WC predicts that Au1 Ni2 Zn1 in I-4m2 has a unit cell volume of 100.9 Å³, a number of formula units Z of 2 and a volume per atom of 12.61 Å³.
MS0 predicts that C1 Sc2 in R-3m has a volume of the conventional unit cell (hexagonal axes) of 161.0 Å³ and a number of formula units Z of 3.
DFT-PBE predicts that CaAgP in P-62m has a volume of the unit cell of 181.3 Å³ and a number of formula units Z of 3.
r2SCAN+D3(BJ) predicts that Ge1 O1 Zr3 in Cmcm has a conventional cell volume of 331.2 Å³ and a number of formula units Z of 4.
DFT-r2SCAN predicts that B2 C6 Li1 Y1 in P-6m2 has a unit cell volume of 99.30 Å³ and a number of atoms in the cell of 10.
r2SCAN+U gives Fe21 Li1 O32 in C2 a unit cell volume (108 atoms) of 1171 Å³.
r2SCAN+U gives LaNiO2 in C2/m a cell volume of 145.0 Å³, a number of atoms in the cell of 8 and a volume per atom of 18.12 Å³.
AM05 gives Ca1 O4 Sr1 in C2 a unit-cell volume of 166.1 Å³ and a number of formula units Z of 2.